Crystal; Space group; System; Method; Remark; Result
Hf1 Ni2 Ti1; #166; -; r2SCAN; -; "EFG Vzz (Hf) -24.4 ×10²¹ V/m²; ηQ(Hf) 0.00; absolute value of eQV_zz/h at the hafnium nucleus 1990 MHz; highest NQR transition frequency for Hf 426 MHz; EFG Vzz (Ti) 7.56 ×10²¹ V/m²; ηQ(Ti) 0.00"
B2 In1 Mn1 O6; #2; -; r2SCAN+U; -; "EFG Vzz (Mn) -4.84 ×10²¹ V/m²; ηQ(Mn) 0.16; absolute value of eQV_zz/h at the manganese nucleus 38.6 MHz; highest NQR transition frequency for Mn 11.5 MHz; EFG Vzz (In) -10.0 ×10²¹ V/m²; ηQ(In) 0.19"
In2 Pd5 Ti1; #139; -; r2SCAN; -; "real permittivity ε′ at 633 nm 4.4; absorptive part ε2 of the complex permittivity for 633 nm light 47"
Ba4 O10 Zr3; #139; K dopant on a Ba site, at (0, 0, 0.3), Wyckoff 4e, for the growth condition that minimizes the defect's E_f; r2SCAN with HSE06 band edges; -; "formation energy E_f of the defect with charge 0 for a Fermi level at the top of the valence band 1.09 eV; formation energy E_f of the defect with charge -1 for a Fermi level at the top of the valence band 1.81 eV"
EuB2S4; P21/c; -; r2SCAN; -; "ΔE_hull 0.0 meV atom⁻¹; cohesive energy Ec 4.84 eV per atom; density ρ 3.86 g/cm³"
Ru4 Ta1 Zr5; #123; -; r2SCAN; -; "average QTAIM atomic volume of Zr 13.6 Å³; average QTAIM atomic volume of Ta 23.9 Å³; average QTAIM atomic volume of Ru 21.8 Å³"
Al9 Ru2; #14; -; r2SCAN; -; "Ru 4d projected DOS at the Fermi level (states/eV per Ru atom) 0.45; Al 3p projected DOS at the Fermi level (states/eV per Al atom) 0.29"
amorphous Ge–As–Te (18 at.% Ge, 42 at.% As and 40 at.% Te); -; -; r2SCAN+rVV10; a learned potential made the glass; "harmonic cV at 500 K 0.257 J/g·K; harmonic cV at 600 K 0.258 J/g·K"